crystal & space group & theory & principal EFG component Vzz at the Cs site [×10²¹ V/m²] & η of the EFG at Cs & size of the Cs NMR quadrupolar coupling CQ [MHz] & highest NQR transition frequency for Cs [MHz] & principal EFG component Vzz at the V site [×10²¹ V/m²] & η of the EFG at V \\
\hline
CsPaV2O7 & P4/mmm & r²SCAN & -0.79 & 0.00 & 0.065 & 0.014 & 0.68 & 0.00 \\